Computed values

Compound  Symmetry  Method  Result
K5AgAs2  P6_3/mmc  r2SCAN+rVV10  unit cell volume (16 atoms) 544.0 Å³
TiTaBi2  C2/m  r2SCAN+rVV10  volume of the conventional unit cell (Z = 40) 3560 Å³
Heusler Ni2NbGa  Fm-3m  DFT (r2SCAN)  unit cell volume 209.0 Å³; number of formula units Z 4; volume per atom 13.06 Å³
HfGeO4  I4_1/amd  DFT (r2SCAN)  unit cell volume 276.5 Å³; number of formula units Z 4
W2S5O  I4/mmm  DFT-PBEsol  volume of the conventional unit cell (Z = 2) 362.6 Å³
Bi3Sb5  R3m  DFT-PBEsol  unit-cell volume (hexagonal axes, 24 atoms) 765.0 Å³
MgIrF6  R-3  hybrid DFT (HSE06)  unit cell volume (hexagonal axes, Z = 3) 318.5 Å³
MgO  -  r2SCAN+rVV10  unit-cell volume (8 atoms) 73.39 Å³
CsAgI2  Cmcm  r2SCAN+rVV10  unit-cell volume (Z = 4) 637.0 Å³
Ru2IrCuAl2  P4/mmm  PET-MAD-S 1.6 (machine-learned potential)  unit cell volume (Z = 1) 79.06 Å³; volume per atom 13.18 Å³
GeSc2Se4  R3m  rVV10  cell volume (hexagonal axes, 21 atoms) 527.2 Å³
ScHf4Rh5  P4/mmm  DFT (r2SCAN)  cell volume 171.5 Å³; number of formula units Z 1; volume per atom 17.15 Å³
InNbO4  P2/c  RPBE  unit cell volume 153.4 Å³; number of atoms in the cell 12
C14H9BrO3S  P2_1  r2SCAN+rVV10  unit cell volume (56 atoms) 599.8 Å³; volume per atom 10.71 Å³
MgIn2GeN4  Pc  r2SCAN+rVV10  unit cell volume 215.0 Å³; number of atoms in the cell 16
MgSnN2  P3m1  DFT (r2SCAN)  volume of the conventional unit cell 56.17 Å³; number of atoms in the cell 4
MgZnAl4O8  F-43m  MACE-MPA-0 (machine-learned potential)  volume of the conventional unit cell 545.1 Å³; number of formula units Z 4; volume per atom 9.734 Å³
Y3Fe2Ga3O12  Ia-3d  DFT (r2SCAN)  unit cell volume 1877 Å³; number of atoms in the cell 160
W3O5Se4  Amm2  optB88-vdW  cell volume (Z = 2) 543.0 Å³; volume per atom 22.63 Å³
Ta4CoOs3  Im-3m  DFT (r2SCAN)  unit cell volume (Z = 2) 250.4 Å³
GaBP2  I2_12_12_1  DFT-PBE  cell volume 503.5 Å³; number of atoms in the cell 32
HfZrS4  P-4m2  PET-MAD-S 1.6+D3(BJ) (machine-learned potential)  unit cell volume 123.4 Å³; number of formula units Z 1
FeBrCl  Cmc2_1  r2SCAN+U+rVV10  cell volume 282.7 Å³; number of atoms in the cell 12
Ga6PAs5  P-4m2  PET-MAD-S 1.6 (machine-learned potential)  volume of the unit cell 268.4 Å³; number of formula units Z 1
MgGeAsP  I2_12_12_1  DFT (r2SCAN)  cell volume (16 atoms) 372.9 Å³
SrCoNiP2  C2  MACE-MPA-0 (machine-learned potential)  cell volume 510.0 Å³; number of atoms in the cell 30
CdMgSSe  Pmm2  PET-MAD-S 1.6 (machine-learned potential)  unit cell volume (4 atoms) 102.6 Å³
MgSiO3  C2/m  DFT-PBE  unit cell volume 207.8 Å³; number of atoms in the cell 20
Ti2Se  P6_3/mmc  DFT-PBEsol  cell volume V (Z = 2) 101.7 Å³
TlCuPTeSe2  P2_1/c  DFT (r2SCAN)  cell volume V (Z = 4) 666.7 Å³; volume per atom 27.78 Å³
alpha-WO3  P4/nmm  DFT-PBE  volume of the unit cell (8 atoms) 114.6 Å³
Y10Mg11In12O44  P-1  DFT (r2SCAN)  unit cell volume 1036 Å³; number of atoms in the cell 77